DFT results

compound	symmetry	theory	remark	result	measured
Lu2Ir2Si	Immm	r²SCAN+rVV10	-	average volume per atom 19 Å3/atom	-
lithium magnesium phosphide (LiMg2P2)	I4/mmm	PBEsol	without LO-TO splitting	ω_max(Γ) 345 cm⁻¹	-
elpasolite cesium silver bismuth bromide	-	PBE+D3(BJ)	-	average volume per atom 37 Å3/atom	-
iron aluminum oxide (FeAl3O6)	Pc	r²SCAN+U	-	formation enthalpy -2.9 eV atom⁻¹	-
CaOsBeH6	P3m1	PBE	-	formation enthalpy -0.3 eV atom⁻¹	-
intermetallic CoNi2Be7	P4/mmm	r²SCAN	-	modulus of rigidity 109 GPa; E-modulus 268 GPa	-
intermetallic CaAu2	Imma	PBEsol with the coupling to phonons	-	electronic heat capacity coefficient γel 2.85 mJ/(mol K²)	-
SrS·2H2O	P4mm	r²SCAN+rVV10	-	total magnetic moment per atom 0.0 Bohr magnetons per atom	-
tantalum molybdenum hydride (Ta2MoH2)	C2	r²SCAN	-	formation enthalpy -0.1 eV atom⁻¹	-
cubic AlLiK2F6	Fm-3m	r²SCAN	-	electronic part of the relative permittivity at the r²SCAN level 2.03	-
NaLiSO4 (lithium sodium sulfate)	Cc	HSE06	-	computed minimum vertical gap between the valence and conduction bands 7.24 eV; mass per unit volume 2.37 g/cc; energy relative to competing phases 16 meV per atom	NaLiSO4 (hexagonal, P31c): density = 2.54 g/cm³
Cs2TeI4Br2	I4/mmm	r²SCAN+rVV10	-	mass per unit volume 4.71 g/cc; energy relative to competing phases 8 meV per atom; crystal binding energy relative to isolated atoms 2.47 eV atom⁻¹	-